Simulation summary

formula, symmetry, theory, result
CuPt3, Cmmm, MACE-MPA-0 (machine-learned potential), formation energy -0.12 eV/atom
Ca4As2S, I-42d, DFT (r2SCAN), splitting of the top two valence bands 0.00 eV
Im-3m W(110) on Fm-3m DyH2(111), -, r2SCAN+rVV10, work of separation W_sep 2.71 J m-2; shortest interatomic distance across the interface 1.89 angstrom; contact potential across the interface 1.96 eV
Br8KMnSr2, P2/m, r2SCAN+U+rVV10, E(VB) − E(VB−1) in the spin channel of the valence-band maximum 0.00 eV